[DFT (r2SCAN)] La₂Rh₃Cu [R3̄m]: absorption of a small sphere in water (400 to 700 nm) = 12 μm²/μm³, absorption of a small sphere in water (700 to 1350 nm) = 3.6 μm²/μm³
[AM05] Mn3Ni2 [P4/mmm]: net magnetic moment = 2.4 μB per atom
[DFT (LDA)] Sn₄Se₃Te [Pm]: mean electron effective mass = 0.20 electron masses
[DFT (r2SCAN)] Ni₃Rh₂Ir₂ [C2/m]: states at Fermi level with spin-orbit coupling = 1.14 per eV per atom, cohesive energy with spin-orbit coupling = 5.27 eV/atom
[r2SCAN with HSE06 band edges] Nb2P4O15 [P21], interstitial H: zero phonon line (hole capture at charge 0) = 4.35 eV, relaxation energy (hole capture at charge 0) = 0.59 eV, mean phonon energy (hole capture at charge 0) = 111 meV, lower bound on the Huang Rhys factor (hole capture at charge 0) = 5.3, classical barrier to nonradiative capture (hole capture at charge 0) = 6.05 eV, emission peak if radiative (hole capture at charge 0) = 3.77 eV
[hybrid DFT (HSE06)] MgPb₂ [Pnma]: calculated band gap = 0.0 eV
[r2SCAN+U] Sr₂FeScO₅ [Cmc2₁], absolute temperature 300 K: frequency below which heat is carried in 100 nm grains (50%) = 88 cm-1, frequency below which heat is carried in 100 nm grains (90%) = 276 cm-1
[DFT (r2SCAN)] Rb₂GdIrO₆ [Fm3̄m]: states at the Fermi level = 0.53 per eV per atom
[DFT (r2SCAN)] MgSc₂CAs [P4/mmm], fixed MgSc₂CSb cell: lowest optical phonon at the zone centre (negative if imaginary) = 76.46 cm⁻¹
[hybrid DFT (HSE06)] YSc2Cu [Cmcm], (110) surface, 8.5 Å film: calculated band gap = 0.0 eV
[MACE-MPA-0 (machine-learned potential)] CaAl₂Bi₂ [P6₃/mmc]: bulk modulus = 39 GPa
[MACE-MPA-0 (machine-learned potential)] Pt₅Ni₇ [C222]: bulk modulus = 219 GPa